compound & space group & method & result \\
\hline
orthorhombic YCoC$_2$ & Amm2 & r²SCAN & avg. Bader charge (Y) 1.88 e; avg. Bader charge (Co) 0.10 e; avg. Bader charge (C) -0.99 e \\
triclinic C$_{14}$H$_{24}$AuKN$_2$O$_6$S$_2$ & P$\bar{1}$ & r2SCAN+rVV10 & avg. Bader charge (S) 0.23 e \\
weberite-type Sm$_3$TaO$_7$ & Cmcm & r²SCAN & avg. Bader charge (Sm) 2.21 e; avg. Bader charge (Ta) 3.04 e; avg. Bader charge (O) -1.38 e \\
Ca8P5Se & I-4 & r²SCAN & avg. Bader charge (Ca) 1.41 e; avg. Bader charge (P) -1.95 e; avg. Bader charge (Se) -1.52 e \\
Mg5Pt & Pmma & r²SCAN & avg. Bader charge (Mg) 0.94 e; avg. Bader charge (Pt) -4.71 e \\
orthorhombic YSc$_2$Cu$_4$Si$_4$ & Immm & r²SCAN & avg. Bader charge (Y) 1.64 e; avg. Bader charge (Sc) 1.57 e; avg. Bader charge (Cu) -0.36 e; avg. Bader charge (Si) -0.84 e \\
tetragonal YAgF$_4$ & I4$_1$/amd & r²SCAN & avg. Bader charge (Ag) 0.81 e; avg. Bader charge (Y) 2.42 e; avg. Bader charge (F) -0.81 e \\
tetragonal Ti$_5$MoZn$_4$ & P4/mmm & r²SCAN & avg. Bader charge (Ti) 1.11 e; avg. Bader charge (Mo) -1.26 e; avg. Bader charge (Zn) -1.07 e \\
BaAg2ZnF8 & P-1 & r²SCAN & avg. Bader charge (Ag) 1.24 e; avg. Bader charge (Ba) 1.74 e; avg. Bader charge (Zn) 1.55 e; avg. Bader charge (F) -0.72 e \\
Ti2CuZn8 & C2/m & r²SCAN & avg. Bader charge (Ti) 1.06 e; avg. Bader charge (Cu) -0.23 e; avg. Bader charge (Zn) -0.24 e \\
orthorhombic SrMgIn$_2$ & Cmcm & r²SCAN & avg. Bader charge (Sr) 1.31 e; avg. Bader charge (Mg) 1.28 e; avg. Bader charge (In) -1.30 e \\
rhombohedral Cs$_5$TlPb$_8$ & R$\bar{3}$m & r²SCAN & avg. Bader charge (Cs) 0.70 e; avg. Bader charge (Tl) -0.21 e; avg. Bader charge (Pb) -0.41 e \\
hexagonal Mg$_5$Ni$_9$P$_7$ & P$\bar{6}$ & r²SCAN & avg. Bader charge (Mg) 1.67 e; avg. Bader charge (Ni) -0.08 e; avg. Bader charge (P) -1.09 e \\
orthorhombic Ti$_3$Cu$_2$Zn$_3$ & Immm & r²SCAN & avg. Bader charge (Ti) 1.09 e; avg. Bader charge (Cu) -0.62 e; avg. Bader charge (Zn) -0.68 e \\
rhombohedral Y$_6$Al$_7$ & R$\bar{3}$m & r²SCAN & avg. Bader charge (Y) 1.01 e; avg. Bader charge (Al) -0.87 e \\
rhombohedral GdTi$_6$Sn$_4$ & R$\bar{3}$m & r²SCAN & avg. Bader charge (Gd) 1.40 e; avg. Bader charge (Ti) 0.83 e; avg. Bader charge (Sn) -1.60 e \\
monoclinic La$_2$Co$_2$Si & C2/c & r²SCAN & avg. Bader charge (La) 1.14 e; avg. Bader charge (Co) -0.86 e; avg. Bader charge (Si) -0.56 e \\
orthorhombic Rb$_2$LiNbSe$_4$ & Fddd & r2SCAN+rVV10 & avg. Bader charge (Rb) 0.83 e; avg. Bader charge (Li) 0.86 e; avg. Bader charge (Nb) 1.67 e; avg. Bader charge (Se) -1.05 e \\
tetragonal Ca$_4$MgSn$_3$ & I4/mcm & r²SCAN & avg. Bader charge (Ca) 1.33 e; avg. Bader charge (Mg) 1.40 e; avg. Bader charge (Sn) -2.24 e \\
orthorhombic Na$_2$HoWO$_4$(PO$_4$) & Ibca & r²SCAN & avg. Bader charge (Na) 0.91 e; avg. Bader charge (Ho) 2.29 e; avg. Bader charge (W) 2.94 e; avg. Bader charge (P) 3.88 e; avg. Bader charge (O) -1.37 e \\
monoclinic LaCuMnSe$_3$ & P2$_1$/m & r²SCAN & avg. Bader charge (La) 1.81 e; avg. Bader charge (Cu) 0.30 e; avg. Bader charge (Mn) 1.20 e; avg. Bader charge (Se) -1.10 e \\
hexagonal V$_4$GaC$_3$ & P6$_3$/mmc & r²SCAN & avg. Bader charge (V) 1.41 e; avg. Bader charge (Ga) -0.60 e; avg. Bader charge (C) -1.68 e \\
cubic SrTaO$_3$ & - & r²SCAN & avg. Bader charge (Sr) 1.62 e; avg. Bader charge (Ta) 2.60 e; avg. Bader charge (O) -1.41 e \\
monoclinic Li$_4$CrGeO$_6$ & C2 & r2SCAN+U & avg. Bader charge (Li) 0.90 e; avg. Bader charge (Cr) 2.05 e; avg. Bader charge (Ge) 2.50 e; avg. Bader charge (O) -1.36 e \\